Calculated properties

Within r2SCAN, AlNpO3 (space group R-3c) is found to have a formation energy relative to the convex hull of 0.0 meV per atom, an atomisation energy per atom of 6.74 eV/atom, a density ρ of 9.78 g/cm³ and an E_form (SOC) of -3.392 eV/atom.

Within r2SCAN, phosphorus oxynitride (space group Cc, #9) is found to have a formation energy relative to the convex hull of 0.0 meV per atom, an atomisation energy per atom of 4.95 eV/atom and a density ρ of 2.69 g/cm³.

MnNbF6 (space group Fm-3m, #225) was studied in r²SCAN+U, where its formation energy relative to the convex hull equals 7 meV per atom and its density ρ equals 3.17 g/cm³.

Ge2(BF4)F3 (space group Pnma) was studied in r²SCAN+rVV10, where its formation energy relative to the convex hull equals 0.0 meV per atom, its atomisation energy per atom equals 4.63 eV/atom and its density ρ equals 3.57 g/cm³.

Within r2SCAN, K2ZnSi (space group Cmcm, #63) is found to have a formation energy relative to the convex hull of 0.0 meV per atom, an atomisation energy per atom of 2.06 eV/atom and a density ρ of 2.34 g/cm³.

In3SI7 (space group P3m1, #156) was studied in r²SCAN+rVV10, where its formation energy relative to the convex hull equals 21 meV per atom, its atomisation energy per atom equals 2.54 eV/atom, its density ρ equals 5.34 g/cm³ and its E_form (SOC) equals -0.609 eV/atom.

SrHgPaBr6 (space group P-31c, #163) was studied in r²SCAN+rVV10, where its formation energy relative to the convex hull equals 103 meV per atom, its atomisation energy per atom equals 3.69 eV/atom, its density ρ equals 4.56 g/cm³ and its E_form (SOC) equals -1.629 eV/atom.

CsAu3S2 (space group P-3m1, #164) was studied in r²SCAN+rVV10, where its formation energy relative to the convex hull equals 0.0 meV per atom, its atomisation energy per atom equals 3.58 eV/atom, its density ρ equals 7.84 g/cm³ and its E_form (SOC) equals -0.498 eV/atom.